{"compound": "Au2Ga2Te", "space_group": "I4/mmm", "system": "wavelength: 633, thickness: 10", "method": "DFT-PBEsol", "volume-normalized absorption cross-section of a small spherical particle in water, averaged over λ = 400–700 nm [μm² per μm³]": 11.6, "volume-normalized absorption cross-section of a small spherical particle in water, averaged over λ = 700–1350 nm [μm² per μm³]": 3.1, "average interband ε_2 from 800 to 2500 nm": 38.0}
{"compound": "ZrBr", "space_group": "R-3m", "method": "r2SCAN+rVV10", "volume-normalized absorption cross-section of a small spherical particle in water, averaged over λ = 400–700 nm [μm² per μm³]": 9.5}
{"compound": "Rh6MgP4", "space_group": "P-6m2", "method": "DFT (r2SCAN)", "volume-normalized absorption cross-section of a small spherical particle in water, averaged over λ = 400–700 nm [μm² per μm³]": 11.8}
{"compound": "InMg2", "space_group": "I4/mmm", "system": "wavelength: 633, thickness: 10", "method": "DFT-PBEsol", "volume-normalized absorption cross-section of a small spherical particle in water, averaged over λ = 400–700 nm [μm² per μm³]": 4.7, "volume-normalized absorption cross-section of a small spherical particle in water, averaged over λ = 700–1350 nm [μm² per μm³]": 1.3, "average interband ε_2 from 800 to 2500 nm": 46.0}